At the r2SCAN meta-GGA level, half-Heusler ScNiSb (F-43m) shows a max. thickness-shear k² of 0.0 %, a maximum e<sub>31</sub>,f of 0.04 C/m2 and a largest energy harvesting figure of merit e<sub>31</sub>,f²/ε of 0 GPa.
At the r2SCAN meta-GGA level, Ba2Cu6As5 (I4/mmm) shows a resistivity–mean free path product along the worst axis of 40.5 ×10⁻¹⁶ Ω m².